DFT results

Formula  Symmetry  Method  Remark  Energy of mixing from Mg2Ge and Mg2Sn in the Fm-3m structure [meV/atom]
ordered Mg2Sn0.25Ge0.75  #221  PW91  doubtful: it includes the strain energy of another functional's geometry  12.00